Computed values

trigonal Ga₈TeSe₇ in P3m1, #156 by GLLB-SC -> calculated electronic band gap 1.18 eV
monoclinic La₅Ir₂O₁₂ in C2/m, #12, (001) face, top layer a half layer of Ir, then 2 O, from the bulk band edges by r²SCAN -> surface electron affinity 4.99 eV
tetragonal LaFe₂Ge₂ in I4/mmm, #139, +1.6% uniaxial strain along [100] by GGA-PBEsol -> minimum optical phonon frequency ω_min at the Γ point (imaginary modes negative) 116.7 cm⁻¹
rhombohedral Ge₂Bi₅ in R3̄m, #166 by r2SCAN+rVV10 -> formation enthalpy 0.17 eV per atom
cubic Fe₂Pd₆B in Fm3̄m, #225 by r²SCAN -> average net Bader charge per Fe atom 0.82 e, average net Bader charge per Pd atom -0.34 e, average net Bader charge per B atom 0.40 e
monoclinic Y₆BiSb₅ in C2/m, #12 by r2SCAN+rVV10 -> yttrium 4d density of states at the Fermi energy per eV per yttrium atom 0.14, bismuth 6s density of states at the Fermi energy per eV per bismuth atom 0.00, bismuth 6p density of states at the Fermi energy per eV per bismuth atom 0.10, antimony 5s density of states at the Fermi energy per eV per antimony atom 0.00, antimony 5p density of states at the Fermi energy per eV per antimony atom 0.084
tetragonal Ba₂MnNbO₆ in I4/mmm, #139 by r2SCAN+U -> atomic volume 13.5 A^3/atom
KTl2YF6 in P21/c by r²SCAN -> calculated lowest direct bandgap 5.01 eV, calculated band gap including spin-orbit coupling 4.73 eV
trigonal RbMgCrCl₆ in P312, #149 by r2SCAN+U+rVV10 -> electron eff. mass (ab plane) 14 m0, electron effective mass along c 14 m0
tetragonal La₅Co₂Ga in I4/mcm, #140 by r²SCAN -> lanthanum 5d density of states at the Fermi energy per eV per lanthanum atom 0.61, lanthanum 4f density of states at the Fermi energy per eV per lanthanum atom 0.088, cobalt 3d density of states at the Fermi energy per eV per cobalt atom 0.48, gallium 4s density of states at the Fermi energy per eV per gallium atom 0.023, gallium 4p density of states at the Fermi energy per eV per gallium atom 0.64
Ag2MgSiTe4 in I-4, carriers: holes by HSE06 with spin-orbit coupling where it matters, at 300 K -> m*_DOS,h (HSE06) 0.60 m0
tetragonal Cs₃Sn₂Br₇ in I4/mmm, #139 by r2SCAN+rVV10 shifted to the HSE06 gap -> calculated optical absorption onset relative to E_g 0.00 eV, direct-transition absorption onset at α = 10 × 10⁴ cm⁻¹ 2.05 eV, α at 589 nm (direct transitions only) 12 per μm, maximum theoretical PV efficiency for a 0.5-micrometer-thick absorber (direct absorption only) 33.0 %
V7Si in I4/mmm by r²SCAN -> superconducting gap Δ 3.7 meV, relative spread of SC gap values 24 %, London penetration length 78 nm, superconducting coherence length 5.6 nm, γ (with electron-phonon mass enhancement) 63 mJ/(K² mol of formula units), density of states at the Fermi level for both spins 1.47 per eV per atom
trigonal RuRh₂Al₃ in P3̄m1, #164 by r²SCAN -> formation enthalpy -1.08 eV per atom
CdI2-type hafnium diselenide by vdW-DF-cx -> density 7.64 g/cm3, E_hull (compound itself excluded from the hull) -147 meV/atom [observed: density 7.46 g/cm³]
tetragonal Al₂SiTe in I4̄2d, #122, temperature: 600, carriers: electrons, doping: 19 by phonons at Γ and the response to a field (r2SCAN+rVV10) -> ε_static as supplied to AMSET 11.9, polar phonon effective energy ħω_eff 38 meV
Cd2FePuO6 in R-3 by r2SCAN+U -> formation energy relative to the convex hull 78 meV/atom, density 8.07 g/cm3
hexagonal Tb₃Mn₃Ga₂Si in P6̄2m, #189 by r²SCAN -> phonon cutoff frequency 287 cm⁻¹, mean vibrational frequency 145 cm⁻¹, first-moment Debye temperature 278 K, largest frequency gap in the phonon band structure 56 cm⁻¹, ZPVE 27.0 meV/atom, specific heat at constant volume at 298 K 0.265 J g⁻¹ K⁻¹
monoclinic germanium arsenide by r2SCAN+D4 -> sliding energy barrier 2.62 meV/Å^2
HoMn2Ge2 in I4/mmm, (001) surface, ending in half a plane of Ho over Ge and 2 Mn by r²SCAN -> workfunction 3.23 eV
tetragonal Ag₂BC₂ in I4/mmm, #139 by PET-OMat-S (machine-learned potential) -> minimum optical phonon frequency ω_min at the Γ point (imaginary modes negative) 44.07 cm⁻¹
monoclinic Na₂YBiTe₄ in P2/m, #10 by GGA-PBEsol -> static relative permittivity 23.4
tetragonal SmBi₂O₄Br in P4/mmm, #123 by HSE -> density of states within about 0.2 eV of the Fermi energy 0.301 states/eV per atom, near-E_F spin polarization 100 %, largest on-site spin moment 4.980 Bohr magnetons
orthorhombic ErZn₃ in Pnma, #62 by r²SCAN -> bare conduction-electron plasma energy E_p 3.89 eV, unscreened plasma energy (minimum over polarisation directions) 3.24 eV, lowest plasmon excitation energy 13.71 eV, localized surface plasmon resonance quality factor −ε_1/ε_2 at 633 nm 0.14, α_s (opaque sample) 39 %, visible transmittance T_vis at a film thickness of 10 nm 22 %
orthorhombic C₈H₁₂S₂ in Cmce, #64 by r2SCAN+rVV10 -> average net Bader charge per C atom -0.07 e, average net Bader charge per H atom 0.05 e, average net Bader charge per S atom -0.04 e
monoclinic Cs₂TiF₂I₄ in C2/m, #12 by r²SCAN -> density 3.989 g/cm3, mean NN distance 2.552 angstrom, lattice parameter along the a axis 13.22 angstrom, cell length b 8.303 angstrom, unit-cell edge length c 8.069 angstrom, conventional unit cell angle β 126.2 degrees
orthorhombic CoGa₂ in Fddd, #70 by MACE-MPA-0 (machine-learned potential) -> isotropic shear modulus μ (Hill approximation) 52.76 GPa, VRH-averaged elastic modulus E 136.2 GPa, VRH Poisson's ratio 0.291, isotropic aggregate V_P 4.783 km/s, v_t (polycrystal) 2.599 km/s, elastic-constant Debye temperature T_D 357.7 K
monoclinic CrI₃ (chromium triiodide) in C2/m, #12, at 300 K by r2SCAN+U+rVV10 -> third-order force as a percentage of the second-order force for classical thermal displacements 18, Γ_4ph as a percentage of Γ_total for heat-carrying phonons 8, coherences' conductivity κ_C as a percentage of total lattice thermal conductivity 2
Pd2As in P-62m by r²SCAN -> stiffness matrix element C11 182 GPa, stiffness matrix element C12 163 GPa, stiffness matrix element C13 135 GPa, stiffness matrix element C33 162 GPa, stiffness matrix element C44 19.0 GPa
hexagonal Ca₂Ir₃Al in P6₃/mmc, #194 by r²SCAN -> compression modulus 138 GPa
rhombohedral InSiS₃ in R3̄, #148 by r²SCAN -> density 3.48 g/cm3, E_hull (compound itself excluded from the hull) 12 meV/atom, cohesive energy of the solid 3.91 eV per atom
triclinic C₁₉H₁₂O₂S in P1̄, #2 by r2SCAN+rVV10 -> C 2p orbital occupancy per atom 2.7, carbon 2p band centre (filled states only, valence band top at zero) -5.35 eV, H 1s orbital occupancy per atom 0.7, hydrogen 1s band centre (filled states only, valence band top at zero) -6.25 eV, O 2p orbital occupancy per atom 4.6, oxygen 2p band centre (filled states only, valence band top at zero) -4.02 eV